With DFT (r2SCAN), we obtain for the (110) surface of La12Ni6Te (Im-3, cubic) (treated as non-magnetic) a surface energy per unit area of 0.7 J/m^2.
Calculations on the (11-3) surface of Ca2MnSnO6 (P2_1/c, monoclinic) with r2SCAN+U yield a surface energy per unit area of 1.4 J/m^2.
Calculations on the (001) surface of GdSI (Pmmn, orthorhombic) with r2SCAN+rVV10 yield a surface energy per unit area of 0.1 J/m^2.
With DFT (r2SCAN), we obtain for the (10-10) surface of Zr5CoSb3 (P6_3/mcm, hexagonal) (outermost layer Sb, subsurface Zr) a surface energy per unit area of 1.1 J/m^2.
With DFT (r2SCAN), we obtain for the (10-10) surface of Ca4Pt3Ag (R-3m) (4.3 Å film) a surface energy per unit area of 0.9 J/m^2.
Calculations on the (310) surface of Ta5Ni (C2/m, monoclinic) (treated as non-magnetic) with DFT (r2SCAN) yield a surface energy per unit area of 2.5 J/m^2.
With DFT-PBEsol, we obtain for the (010) surface of SrAgBiSe3 (P2_1/m, monoclinic) (d_slab = 8.4 Å) a surface energy per unit area of 0.5 J/m^2.
Calculations on the (103) surface of Mg2ZnBeTe4 (I-4, tetragonal) with DFT (r2SCAN) yield a surface energy per unit area of 0.5 J/m^2.
With DFT (r2SCAN), we obtain for the (010) surface of K3SiTe3 (C2/m, monoclinic) a surface energy per unit area of 0.2 J/m^2.
With DFT (r2SCAN), we obtain for the (001) surface of Sr2AlO3Br (P2_1/c, monoclinic) a surface energy per unit area of 0.4 J/m^2.
With r2SCAN+D4, we obtain for the (001) surface of Pr3P2 (C2/m) a surface energy per unit area of 1.0 J/m^2.
Calculations on the (105) surface of Co4Pd3 (I4/mmm) with DFT (r2SCAN) yield a surface energy per unit area of 1.9 J/m^2.
Calculations on the (010) surface of imiterite Ag2HgS2 (d_slab = 3.9 Å) with PET-MAD-S 1.6+D3(BJ) (machine-learned potential) yield a surface energy per unit area of 0.7 J/m^2.
Calculations on the (013) surface of TaNiAl (Amm2, orthorhombic) with DFT (r2SCAN) yield a surface energy per unit area of 2.5 J/m^2.
Calculations on the (10-11) surface of Ni8Be3AlSi4 (R3) (no spin) with DFT (r2SCAN) yield a surface energy per unit area of 2.3 J/m^2.
Calculations on the (021) surface of BaSrMgAs2 (Cmc2_1, orthorhombic) with r2SCAN+rVV10 (remark: may be polar) yield a surface energy per unit area of 0.9 J/m^2.
With DFT (r2SCAN), we obtain for the (001) surface of BaP2O6 (P212121) (ending in O over O and P) a surface energy per unit area of 0.4 J/m^2.
Calculations on the (100) surface of Rb2MoO4 (C2/m) with DFT (r2SCAN) yield a surface energy per unit area of 0.2 J/m^2.
Calculations on the (100) surface of Sc5HfN4 (C2/m, monoclinic) (outermost layer Sc2N, subsurface ScHfN2) with DFT (r2SCAN) yield a surface energy per unit area of 1.2 J/m^2.
With hybrid DFT (HSE06), we obtain for the (010) surface of Y6RhZn5 (Cmmm) (22.2 Å film) (remark: doubtful: it includes the strain energy of another functional's geometry) a surface energy per unit area of 1.2 J/m^2.
With DFT-PBEsol, we obtain for the (103) surface of Ir6BeZnGa4 (P4mm, tetragonal) a surface energy per unit area of 2.1 J/m^2.
With DFT (r2SCAN), we obtain for the (111) surface of Sc2Ir6B (Fm-3m, cubic) a surface energy per unit area of 2.6 J/m^2.
Calculations on the (001) surface of TiV3 (Cmcm, orthorhombic) (d_slab = 6.3 Å) with vdW-DF-C09 (remark: doubtful: it includes the strain energy of another functional's geometry) yield a surface energy per unit area of 2.7 J/m^2.
With DFT (r2SCAN), we obtain for the (102) surface of MgGaAlGeAs4 (I-4, tetragonal) a surface energy per unit area of 0.7 J/m^2.